Calculated properties

[PBEsol+DMFT] WNbSi2P2 (P4mm): linear specific heat coefficient γ = 3.378 mJ/(mol K²)
[PBEsol+DMFT] tetragonal Ti2Fe3Al (P4/mmm, #123): linear specific heat coefficient γ = 18.204 mJ/(mol K²)
[PBEsol+DMFT] Ti3Sn, (110) film, about 10 Å thick: linear specific heat coefficient γ = 16.456 mJ/(mol K²)
[PBEsol+DMFT] monoclinic TaWMo2 (C2/m, #12): linear specific heat coefficient γ = 3.776 mJ/(mol K²)
[PBEsol+DMFT] rhombohedral Sc4RuZnGa2(10-10) slab (R-3m, #166), 4.0-Å-thick slab: linear specific heat coefficient γ = 19.704 mJ/(mol K²)
[PBEsol+DMFT] trigonal HfTi3MoSe10 (P3m1, #156): linear specific heat coefficient γ = 9.63 mJ/(mol K²)
[PBEsol+DMFT] cubic HfZrRuCo(110) slab (F-43m, #216), 6.7-Å-thick slab: linear specific heat coefficient γ = 9.800 mJ/(mol K²)
[PBEsol+DMFT] trigonal LiTiTe2 (P-3m1, #164): linear specific heat coefficient γ = 16.580 mJ/(mol K²)